First-principles data

Calculations on Li2YbGeS4 (space group I-42m) with r2SCAN+rVV10 yield a volume of the unit cell (Z = 2) of 306.7 Å³.
Calculations on WRuIr2 (space group I4/mmm) with LDA yield a volume of the unit cell of 111.7 Å³ and a number of atoms in the cell of 8.
With GGA-PBEsol, we obtain for HfVO4 (space group P4/mmm) a cell volume (Z = 1) of 57.87 Å³.
With SCAN+rVV10, we obtain for CdSn2ZnO4 (space group Pm) a volume of the conventional unit cell (8 atoms) of 121.0 Å³.
With r2SCAN+rVV10, we obtain for MgNiO3 (space group R-3) a volume of the conventional unit cell (hexagonal axes, Z = 6) of 276.0 Å³.
Calculations on CsCl-type ScRu with r²SCAN yield a volume of the unit cell of 32.66 Å³, a number of formula units Z of 1 and a volume per atom of 16.33 Å³.
With r²SCAN, we obtain for Y2MnFeGe2C (space group Cm) a volume of the unit cell (14 atoms) of 236.5 Å³.
Calculations on UAs2 (space group Pnma) with GGA-PBEsol yield a cell volume V of 247.7 Å³, a number of formula units Z of 4 and a volume per atom of 20.64 Å³.
With r²SCAN, we obtain for SrPb2O3 (space group Pnma) a unit cell volume of 504.5 Å³, a number of atoms in the cell of 24 and a volume per atom of 21.02 Å³.
With r2SCAN+U, we obtain for Mg30FeVO32 (space group P4/mmm) a volume of the conventional unit cell of 599.0 Å³, a number of formula units Z of 1 and a volume per atom of 9.360 Å³.
With HSE, we obtain for MgLa3N (space group Pm-3m) a unit-cell volume of 139.1 Å³, a number of formula units Z of 1 and a volume per atom of 27.83 Å³.
Calculations on Tl2Ti2O5 (space group C2/m) with r²SCAN yield a conventional cell volume of 291.8 Å³ and a number of formula units Z of 2.
With GGA-PBE, we obtain for Mg2SnSiN4 (space group Pc) a unit cell volume of 200.0 Å³ and a number of formula units Z of 2.
Calculations on LiScSSe (space group Cc) with PET-OMat-S (machine-learned potential) yield a volume of the unit cell of 399.5 Å³ and a number of atoms in the cell of 16.
With r²SCAN, we obtain for AlIn3As4 (space group P-43m) a cell volume of 215.4 Å³, a number of formula units Z of 1 and a volume per atom of 26.93 Å³.
With GGA-PBE, we obtain for B2 RuSi a volume of the unit cell of 25.32 Å³, a number of atoms in the cell of 2 and a volume per atom of 12.66 Å³.